compound; symmetry; expt.; functional; remark; bulk over shear modulus; longitudinal sound speed [km/s]; transverse sound speed [km/s]; mean sound speed [km/s]; Debye temperature [K]; minimum lattice thermal conductivity [W/(m K)]
MnCo3Si4; R3, #146; -; DFT-r2SCAN; metallic, and in good metals electrons carry most of the heat; 1.63; 7.93; 4.60; 5.11; 688; 2.0
BaSn2O3; C2/c; -; DFT-r2SCAN; -; 2.38; 3.48; 1.81; 2.02; 218; 0.52
CUBICON-type Na3VP3O9N; -; -; r2SCAN+U; -; 2.13; 5.70; 3.06; 3.42; 441; 1.2
Ti2CoSi2; C2/m, #12; -; DFT-r2SCAN; metallic, and in good metals electrons carry most of the heat; 1.68; 7.69; 4.43; 4.92; 611; 1.6
Ba2B2O5; P-1; -; DFT-r2SCAN; -; 2.85; 4.13; 2.02; 2.27; 269; 0.72
TiNb2V; P4/mmm, #123; -; DFT-r2SCAN; metallic, and in good metals electrons carry most of the heat; 6.95; 4.80; 1.67; 1.89; 220; 0.69
MgGaAs; C2; -; DFT-r2SCAN; -; 1.86; 4.73; 2.65; 2.95; 311; 0.70
Tl2Hg3S4; C2/c, #15; -; r2SCAN+rVV10; -; 1.96; 2.38; 1.31; 1.46; 148; 0.32
MnCu3Zn12; P4/mmm, #123; -; DFT-r2SCAN; metallic, and in good metals electrons carry most of the heat; 2.64; 4.54; 2.28; 2.56; 321; 0.90
YCu2ZnGa; Imm2, #44; -; DFT-r2SCAN; metallic, and in good metals electrons carry most of the heat; 5.88; 4.15; 1.54; 1.75; 204; 0.61
A-site-ordered perovskite ErCu3Fe4O12; -; -; r2SCAN+U; -; 2.09; 7.34; 3.97; 4.43; 614; 1.8
Mg2Pd2Al3; C2/m, #12; -; DFT-r2SCAN; metallic, and in good metals electrons carry most of the heat; 1.79; 5.85; 3.31; 3.68; 425; 1.0
V2MnGe; Ama2; -; DFT-r2SCAN; metallic, and in good metals electrons carry most of the heat; 1.35; 6.11; 3.73; 4.11; 521; 1.4
Fe7C3; Pnma, #62; -; DFT-r2SCAN; metallic, and in good metals electrons carry most of the heat; 2.71; 6.87; 3.42; 3.83; 546; 1.7
Ba12Sr6Mg; R-3; -; DFT-r2SCAN; metallic, and in good metals electrons carry most of the heat; 2.19; 2.19; 1.17; 1.30; 98; 0.16
SrScZrPt2; I-4m2, #119; -; DFT-r2SCAN; metallic, and in good metals electrons carry most of the heat; 3.43; 3.91; 1.79; 2.02; 210; 0.51
Zr5Ni; P4/mmm, #123; -; DFT-r2SCAN; metallic, and in good metals electrons carry most of the heat; 2.62; 4.78; 2.40; 2.69; 291; 0.70
C20H44Li2N4; P-1, #2; -; r2SCAN+rVV10; -; 2.33; 4.02; 2.10; 2.35; 356; 1.2
La4Ga2O; I4/mmm; -; DFT-r2SCAN; metallic, and in good metals electrons carry most of the heat; 2.37; 3.91; 2.03; 2.28; 224; 0.48
Sr2NiRuZn6; R-3m; -; DFT-r2SCAN; metallic, and in good metals electrons carry most of the heat; 2.62; 4.13; 2.07; 2.33; 254; 0.62
CrSnTaO6; P-31c; -; r2SCAN+U; -; 1.86; 6.78; 3.79; 4.22; 563; 1.6
Bi5In2O12; C2/m, #12; -; DFT-r2SCAN; metallic, and in good metals electrons carry most of the heat; 3.27; 4.25; 1.98; 2.23; 273; 0.77
cubic RbNiF3; Pm-3m, #221; RbNiF3 (P63/mmc): Debye temperature 325 K (single crystal, calorimetric, low temperature, lattice part after subtracting calculated spin-wave specific heat, ac calorimetry); r2SCAN+U; -; 1.79; 5.48; 3.10; 3.45; 431; 1.1
Fe3Co3Si2; Pmmm, #47; -; DFT-r2SCAN; metallic, and in good metals electrons carry most of the heat; 1.88; 7.12; 3.97; 4.42; 593; 1.7